[PBEsol+DMFT] Ag3TiAl4 [#123], lattice fixed to that of Ag3CoAl4: electronic heat capacity coefficient γ = 6.096 mJ/(mol K²)
[PBEsol+DMFT] Pt3Ni, (100) film, t ≈ 8 Å, outermost Ni atoms replaced with W: electronic heat capacity coefficient γ = 12.340 mJ/(mol K²)
[PBEsol+DMFT] NbW4Mo [C2/m], (100) surface, 3.9 Å film: electronic heat capacity coefficient γ = 14.424 mJ/(mol K²)
[PBEsol+DMFT] Ir2CoZn, (110) film, thickness ≈ 8 Å: electronic heat capacity coefficient γ = 22.784 mJ/(mol K²)
[PBEsol+DMFT] CoNi3Se2S2 [#111], superlattice period 2 + 2: electronic heat capacity coefficient γ = 25.568 mJ/(mol K²)
[PBEsol+DMFT] tetragonal molybdenum digermanide (MoGe2): electronic heat capacity coefficient γ = 1.299 mJ/(mol K²)
[PBEsol+DMFT] Zr3CrAl2C2 [#164], lattice fixed to that of Zr3NbAl2C2: electronic heat capacity coefficient γ = 12.280 mJ/(mol K²)
[PBEsol+DMFT] Ir4Mn [C2/m], at 8 GPa: electronic heat capacity coefficient γ = 29.150 mJ/(mol K²)
[PBEsol+DMFT] TiTa2Mo [#71]: electronic heat capacity coefficient γ = 10.900 mJ/(mol K²)
[PBEsol+DMFT] PdAlSb [#216]: electronic heat capacity coefficient γ = 1.920 mJ/(mol K²)
[PBEsol+DMFT] Cu2Co2PtNi [#123], (001) plane strained biaxially by -1%: electronic heat capacity coefficient γ = 120.54 mJ/(mol K²)
[PBEsol+DMFT] TiPtPdZn [#119]: electronic heat capacity coefficient γ = 2.596 mJ/(mol K²)
[PBEsol+DMFT] TiAl12 [Im-3]: electronic heat capacity coefficient γ = 19.27 mJ/(mol K²)
[PBEsol+DMFT] Sc4IrNi2Zn [#166], -1.5% axial strain in the [1-100] direction: electronic heat capacity coefficient γ = 14.096 mJ/(mol K²)
[PBEsol+DMFT] WRh2 [Cmcm]: electronic heat capacity coefficient γ = 6.240 mJ/(mol K²)
[PBEsol+DMFT] Ti2Co3Ir3 [#166], superlattice period 2 + 2: electronic heat capacity coefficient γ = 38.296 mJ/(mol K²)
[PBEsol+DMFT] TiAu2Cu [#123], (110) surface plane, d_slab = 4.2 Å: electronic heat capacity coefficient γ = 23.844 mJ/(mol K²)
[PBEsol+DMFT] ordered TiS1.25Se0.5Te0.25 [#156], lattice fixed to that of Mo4S5Se2Te: electronic heat capacity coefficient γ = 7.653 mJ/(mol K²)
[PBEsol+DMFT] MoSiC2 [#31]: electronic heat capacity coefficient γ = 7.316 mJ/(mol K²)
[PBEsol+DMFT] Hf6VSb2 [P-62m], +5.4% shear strain between [1-100] and [0001]: electronic heat capacity coefficient γ = 19.143 mJ/(mol K²)
[PBEsol+DMFT] Hf2TiTe6 [#164]: electronic heat capacity coefficient γ = 7.380 mJ/(mol K²)
[PBEsol+DMFT] Ti4O5 [#87]: electronic heat capacity coefficient γ = 12.276 mJ/(mol K²)
[PBEsol+DMFT] NbWV2Ge2 [#99]: electronic heat capacity coefficient γ = 14.034 mJ/(mol K²)
[PBEsol+DMFT] ScV2B6 [#191]: electronic heat capacity coefficient γ = 7.974 mJ/(mol K²)